formula & space group & case & method & pair binding energy ((Sr_Hf-Ti_Hf)^2- from Sr_Hf^2- + Ti_Hf^0, positive means attraction) [eV] & pair binding energy ((Sr_Hf-Ti_Hf)^3- from Sr_Hf^2- + Ti_Hf^-, positive means attraction) [eV] & pair binding energy ((Sr_Hf-Ti_Hf)^4- from Sr_Hf^2- + Ti_Hf^2-, positive means attraction) [eV] \\
\hline
polar orthorhombic hafnium dioxide & Pca21, no. 29 & Sr_Hf–Ti_Hf & r²SCAN & 0.27 & -0.14 & -0.60 \\